{"formula": "trigonal Y2MgCBr4", "sg": "P-3m1, no. 164", "case": "temperature: 300", "xc": "Boltzmann equation in r²SCAN+rVV10", "average lattice thermal conductivity at 300 K from the Boltzmann transport equation with r2SCAN [W/mK]": 5.41, "r2SCAN+rVV10 anisotropy ratio (max/min) of the lattice thermal conductivity at 300 K": 13.4, "r2SCAN+vdW average phonon linewidth-to-frequency ratio at 300 K [%]": 2.0}
{"formula": "CsPdTlAs2", "sg": "Cmcm", "case": "temperature: 300", "xc": "Boltzmann equation in r²SCAN+rVV10", "average lattice thermal conductivity at 300 K from the Boltzmann transport equation with r2SCAN [W/mK]": 0.50, "minimum principal component of κph(300 K) from the BTE at the r²SCAN level [W/mK]": 0.45, "ratio of maximum to minimum directional lattice thermal conductivity at 300 K from the Boltzmann transport equation with the r2SCAN functional": 1.36}
{"formula": "trigonal Sm2O2S", "sg": "P-3m1, no. 164", "case": "temperature: 300", "xc": "Boltzmann equation in r²SCAN", "average lattice thermal conductivity at 300 K from the Boltzmann transport equation with r2SCAN [W/mK]": 14.52, "lattice thermal conductivity along the least conductive direction at 300 K (r2SCAN) [W/mK]": 11.36, "κL,max/κL,min (r2SCAN, 300 K)": 1.4, "r2SCAN average phonon linewidth-to-frequency ratio at 300 K [%]": 1.1, "fraction of the phonon thermal conductivity carried by interband tunneling at 300 K (r2SCAN BTE) [%]": 1}
{"formula": "monoclinic FrUTaO6 (francium uranium tantalum oxide)", "sg": "P21, no. 4", "case": "temperature: 300", "xc": "Boltzmann equation in r²SCAN", "average lattice thermal conductivity at 300 K from the Boltzmann transport equation with r2SCAN [W/mK]": 1.45, "minimum principal component of κph(300 K) from the BTE at the r²SCAN level [W/mK]": 1.41, "ratio of maximum to minimum directional lattice thermal conductivity at 300 K from the Boltzmann transport equation with the r2SCAN functional": 1.06, "average relative linewidth ⟨Γ/ω⟩ at 300 K from the r2SCAN phonon Boltzmann equation [%]": 4.0, "fraction of the phonon thermal conductivity carried by interband tunneling at 300 K (r2SCAN BTE) [%]": 42}
{"formula": "tetragonal Y2VO4(PO4)", "sg": "I-4m2, no. 119", "xc": "Boltzmann equation in r²SCAN", "average lattice thermal conductivity at 300 K from the Boltzmann transport equation with r2SCAN [W/mK]": 9.12}